Calculated properties

Compound & Space group & Theory & Result \\
\hline
CsCl-type LaTl & - & PBEsol + SOC & ħω_p 3.3 eV; rms Fermi velocity √⟨v_F²⟩ 0.37 ×10⁶ m/s; spin-summed Fermi-level DOS 0.93 per eV per atom; total e–ph coupling constant 0.47; transport EPC parameter 0.68; phonon energy at 50% of the integrated transport EPC strength λ$_{tr}$ 4.3 meV \\
Nb$_4$NiSi & P4/mcc & r2SCAN & Drude plasma frequency in the a direction 2.3 eV; ω$_p$ (E ∥ c) 3.5 eV \\
Ta4Nb & I4/m & r2SCAN & ħω_p 7.8 eV; rms Fermi velocity √⟨v_F²⟩ 0.58 ×10⁶ m/s; logarithmic average phonon frequency ω$_{log}$ 13 meV; α²F(ω)/ω-weighted RMS phonon energy 14 meV; λ⟨ω²⟩ 230 meV²; λ-weighted median phonon energy 13 meV \\
BaPt & P6$_3$/mmc & PBEsol + SOC & ħω_p 2.0 eV; rms Fermi velocity √⟨v_F²⟩ 0.45 ×10⁶ m/s; spin-summed Fermi-level DOS 0.23 per eV per atom; total e–ph coupling constant 0.13; transport EPC parameter 0.13; phonon energy at 50% of the integrated transport EPC strength λ$_{tr}$ 7.3 meV \\